DFT results

crystal  space group  system  method  result
RuBaO₄  P2₁/c  neutral vacancy on the barium sublattice (V_Ba), Ba-rich  r2SCAN meta-GGA  formation energy without structural relaxation 8.73 eV
IrMg₃(101̄0) surface  P6₃cm  Mg termination above MgIr, Mg and IrMg3  r2SCAN meta-GGA  outward relaxation of surface Mg atoms relative to the slab center -0.11 Å
AuAg₅Pd₆  C2/m  -  r2SCAN meta-GGA  volume-specific absorption cross-section σ_abs/V of a small sphere in H₂O (400–700 nm) 20 μm²/μm³; volume-specific absorption cross-section σ_abs/V of a small sphere in H₂O (700–1350 nm) 5.6 μm²/μm³
V₉ZrHf₂  R3̄m  -  r2SCAN meta-GGA  plasma frequency 2.16 eV; RMS Fermi velocity 1.61 ×10⁵ m/s; resistivity–mean free path product (ρλ) 19.1 ×10⁻¹⁶ Ω m²; minimum unscreened plasma frequency 1.63 eV; Drude plasma energy (maximum over directions) 2.38 eV; ρ_0λ along the best axis 16.2 ×10⁻¹⁶ Ω m²